NpHIBr in R3m, No. 160; r²SCAN+rVV10; electric field gradient Vzz at H -0.42 ×10²¹ V/m²; η of the EFG at H 0.04; magnitude of the H quadrupole coupling constant 0.029 MHz; highest pure quadrupole resonance frequency of hydrogen 0.022 MHz; electric field gradient Vzz at I 8.58 ×10²¹ V/m²; η of the EFG at I 0.02
α-quartz GeO2, migration of the S_O–V_O pair, doubly positive; RPA+ on r²SCAN's orbitals (remark: this method missed its lab check); E_mig for diffusion along [0 0 1] 2.93 eV
Ag2TeI4 in I4/m, No. 87, (100) in-plane biaxial strain of -0.8%; GGA-PBEsol; lowest optical phonon frequency at Γ (imaginary shown as negative) 34.74 1/cm
Mg8SSe7 in P3m1, No. 156, -4.5% equibiaxial strain in (0001), other strain components zero; GW (G0W0 from PBEsol); calculated Eg^dir 4.320 eV
AuAg4F5 in Immm, No. 71; r²SCAN; calculated energy band gap 0.00 eV
CdBaSbF in P4/nmm, No. 129; r²SCAN+rVV10; compression modulus 46 GPa
GaSc3O6 in R-3, No. 148, interstitial O; HSE (remark: further charges may be stable); (+1/0) defect level above the top of the valence band 0.94 eV; (+1/0) defect level below the bottom of the conduction band 5.32 eV; (0/−2) defect level above the top of the valence band 2.90 eV; (0/−2) defect level below the bottom of the conduction band 3.36 eV
SrMg2Bi2 in C2/m; r²SCAN+rVV10 shifted to the HSE06 gap; calculated absorption threshold measured from the band-gap energy 0.37 eV; absorption threshold for vertical transitions at α = 10 μm⁻¹ 1.84 eV; direct contribution to the absorption coefficient at 589 nm 24 per μm; ideal solar cell efficiency for a 0.5 μm thick absorber with direct absorption only 11.2 %
NpGaIn2Cl6 in R3, No. 146; r²SCAN+U; magnetization 0.14 T
IrSc3O6(0001) slab in R-3, No. 148; r²SCAN (remark: may be polar); surface formation energy 1.72 J/m2
SrHSBr in P6_3mc, No. 186; MN15; calculated Eg^dir 6.077 eV
InSrAsO in P6_3mc, No. 186, electron carriers; HSE06 + spin-orbit coupling; max. power factor/τ (T = 300 K) 1.7 ×10¹⁰ W/(m K² s); max. power factor/τ (T = 600 K) 5.7 ×10¹⁰ W/(m K² s); max. power factor/τ (T = 900 K) 12 ×10¹⁰ W/(m K² s)